Compound & Space group & Method & Remark & Result \\
\hline
CsGeI$_2$Br & Pmmm, No. 47 & DFT-PBEsol & doubtful & mean electron mass 0.19 electron masses \\
Mo$_2$Se$_5$ & P1, No. 1 & r2SCAN+rVV10 & - & volume 23.9 Å³ per atom \\
Li$_2$RbAs & Pmmn, No. 59 & r2SCAN+rVV10 & - & energy above hull 0.0 meV/atom; cohesive energy 2.49 eV/atom; density 2.94 g/cm³ \\
Y3GaS2 & Immm & DFT-r2SCAN & - & shear modulus 53.2 GPa; Young's modulus 131 GPa; Poisson ratio 0.23; density 4.88 g/cm³; hydrostatic bulk modulus 80.7 GPa; universal anisotropy index 0.84 \\